DFT results

CrBr2 (Cmc21) by HSE06+D3 (remark: not the ground state) -> volume of the unit cell 335.7 Å³, number of formula units Z 4
NiFe$_{3}$Ti$_{5}$Sb$_{4}$ (#160) by PBE -> volume of the unit cell (hexagonal axes) 655.2 Å³, number of atoms in the cell 39